hexagonal Te1 Zn1 in P6₂22, No. 180 by PET-OMAD-S (machine-learned potential) -> volume of the conventional unit cell (6 atoms) 151.1 Å³
Co2(PO4)F in I41/amd by r²SCAN+U -> volume of the unit cell 364.5 Å³, number of atoms in the cell 32
tetragonal Al2 Sr1 Zn2 in I4/mmm, No. 139 by r2SCAN meta-GGA -> cell volume 210.2 Å³, number of atoms in the cell 10
TiWPtAl3 in Amm2 by DFT (PBEsol) -> volume of the unit cell 178.8 Å³, number of formula units Z 2
monoclinic Al1 In3 S4 Se2 in Cm, No. 8 by DFT (PBEsol) -> unit cell volume 574.2 Å³, number of atoms in the cell 20
tetragonal Mg2 S1 Se1 in P4̄m2, No. 115 by DFT (PBEsol) -> conventional cell volume 97.10 Å³, number of formula units Z 1
cubic Cu1 Li2 Pb1 in F4̄3m, No. 216 by DFT-LDA -> unit cell volume (16 atoms) 249.2 Å³
rhombohedral Pb1 Se2 Sn1 in R3̄m, No. 166 by r2SCAN meta-GGA -> conventional cell volume (hexagonal axes, 12 atoms) 338.3 Å³